Simulation summary

Task: estimate the r²SCAN+rVV10 result for Ge2SeS in No. 2.
Answer: conventional cell volume 358.7 Å³ and number of atoms in the cell 16